Simulation summary

Formula & Symmetry & Theory & Cell length a [Å] & Crystal density [g/cm³] & Mean NN distance [Å] & Shortest interatomic distance [Å] \\
\hline
CrCo2Ge & Fm-3m & PBEsol & 5.659 & 8.886 & 2.451 & 2.451 \\